Calculated properties

At the HSE level, the (001) surface of AgTiF6 in P-1 (ending in half a plane of Ag over 2 F, from the bulk band edges) shows an E_vac − E_CBM of 7.8 eV.
According to HSE, the (001) surface of Ba3Bi2Se6 in C2/m (ending in Se over Ba, from the bulk band edges) has an E_vac − E_CBM of 4.0 eV.
At the HSE level, a (100)-oriented surface of orthorhombic perovskite HfBaS3 (2 S termination above Ba, from the bulk band edges) shows an E_vac − E_CBM of 4.7 eV.
At the vdW-DF3-opt2 level, the (10-10) surface of MgZn2F6 in P-31m (4.4 Å film) shows an E_vac − E_CBM of 3.9 eV.
According to HSE, a (100)-oriented surface of Ta3LaSr2O11 in Immm (Ta3LaSr2O11 termination above Ta3LaSr2O11, from the bulk band edges) has an E_vac − E_CBM of 1.6 eV.
At the r2SCAN+rVV10 level, the (110) surface of HgCd3Se4 in P-43m (ending in Cd2Se2 over HgCdSe2, from the bulk band edges) shows an E_vac − E_CBM of 5.2 eV.
At the HSE level, a (100)-oriented surface of Cd2Ge2As3P in C2 (a half layer of As termination above CdGe, from the bulk band edges) shows an E_vac − E_CBM of 4.5 eV.
At the HSE level, a (001)-oriented surface of C12H8CoN2O6 in C2/c (3 O termination above C, from the bulk band edges) shows an E_vac − E_CBM of 5.3 eV.
According to r²SCAN, a (010)-oriented surface of orthorhombic ZnSb in Pbca (Zn termination above Sb, from the bulk band edges) has an E_vac − E_CBM of 4.1 eV.
At the LDA level, the (001) surface of LaVO4 in I41/a (11.9 Å film) shows an E_vac − E_CBM of 4.1 eV.
According to r²SCAN, a (001)-oriented surface of orthorhombic perovskite ZrSrO3 in Pnma (2 O termination above O, from the bulk band edges) has an E_vac − E_CBM of 2.0 eV.
According to r2SCAN+U, the (010) surface of SrV2O5 in Pmmn (ending in O over V, O and SrO, from the bulk band edges) has an E_vac − E_CBM of 3.6 eV.
At the r²SCAN level, a (001)-oriented surface of CuMgP in Pnma (Mg termination above P, from the bulk band edges) shows an E_vac − E_CBM of 3.1 eV.
At the r²SCAN level, a (110)-oriented surface of ScBiBa2O6 in Fm-3m (a half layer of O termination above Ba2BiScO2, from the bulk band edges) shows an E_vac − E_CBM of 4.2 eV.
At the r2SCAN+rVV10 level, a (121)-oriented surface of Ga2BaAs2 in P21/c (Ga termination above Ga and BaGaAs, from the bulk band edges) shows an E_vac − E_CBM of 2.5 eV.
According to optB86b-vdW, a (110)-oriented surface of KBr3 in P-1 (d_slab = 10.9 Å) has an E_vac − E_CBM of 4.6 eV.